| Formula | Space group | Theory | K0 [GPa] |
|---|---|---|---|
| Ta3Ir5 | Cmmm | DFT-r2SCAN | 310 |